Calculated properties

formula & space group & theory & result \\
\hline
YTi$_2$Rh$_2$ & I4/mmm & PBEsol & cell volume (Z = 2) 166.5 Å³ \\
Pb$_6$STe$_4$Se & Cm & PBEsol & conventional cell volume (Z = 2) 743.5 Å³ \\
β-MgCl2 & P-3m1 & PBE+rVV10L & unit cell volume 69.06 Å³; number of atoms in the cell 3 \\
ScVWO$_7$ & P2$_1$/c & r²SCAN+rVV10 & cell volume V (Z = 8) 998.4 Å³; volume per atom 12.48 Å³ \\
Y$_3$As$_2$Te & I4/mmm & r2SCAN & conventional cell volume (Z = 2) 314.3 Å³ \\
Ni$_2$CuSn & P4/mmm & r2SCAN & conventional cell volume 51.94 Å³; number of atoms in the cell 4 \\
ordered Cs$_{0.5}$Rb$_{0.5}$CaBi & P4mm & PET-MAD-S 1.6 (machine-learned potential) & unit-cell volume 265.2 Å³; number of atoms in the cell 6 \\
C1 Na4 Se1 Sr1 & P-6m2 & r2SCAN & volume of the unit cell 170.7 Å³; number of formula units Z 1 \\